Simulation summary

r²SCAN+U predicts that BaSrCu2O4 (P42/nnm) has a ΔEf of -1.90 eV atom⁻¹. HSE06 gives Rb2BaPb2UO9 (P-3m1) a ΔEf of -1.96 eV atom⁻¹. LAK predicts that NiPdSn8 (C222) (remark: doubtful: it includes the strain energy of another functional's geometry) has a ΔEf of 0.11 eV atom⁻¹. MS-PBEl predicts that Mg2AlBiO6 (R3) has a ΔEf of -2.09 eV atom⁻¹. r²SCAN predicts that LaY2In6 (P6/mmm) has a ΔEf of -0.57 eV atom⁻¹. r²SCAN+rVV10 predicts that Na3LuBr6 (C2/m) (spin polarization neglected) has a ΔEf of -1.90 eV atom⁻¹. LDA gives CdHg3STe3 (R3m) a ΔEf of -0.22 eV atom⁻¹. r²SCAN predicts that LaAgC (C2/m) has a ΔEf of -0.27 eV atom⁻¹. r²SCAN predicts that CuZr2N3 (P-6m2) has a ΔEf of -1.29 eV atom⁻¹. r²SCAN+rVV10 gives Ta3Nb4Mn (P4/mmm) (remark: doubtful: a missing or small moment may come from starting with too little spin, or none) a ΔEf of 0.03 eV atom⁻¹. r²SCAN+rVV10 gives Ni3Al (Pmmn) a ΔEf of -0.37 eV atom⁻¹. In the lab, Ni3Al (Pm-3m) shows a formation enthalpy of -153 kJ/mol (298 K, Knudsen effusion mass spectrometry). r²SCAN predicts that Ba3MgIrO6 (R-3c) has a ΔEf of -2.43 eV atom⁻¹. r²SCAN+rVV10 predicts that K2Pd3Se4 (Fddd) has a ΔEf of -0.79 eV atom⁻¹. r²SCAN predicts that V2PdN (Pmmn) has a ΔEf of -0.82 eV atom⁻¹. LDA predicts that TaNbS4 (R3m) (m/n superlattice, m = 2, n = 2) has a ΔEf of -1.23 eV atom⁻¹. rev-vdW-DF2 gives NbSnS3Se (Pm) a ΔEf of -0.72 eV atom⁻¹.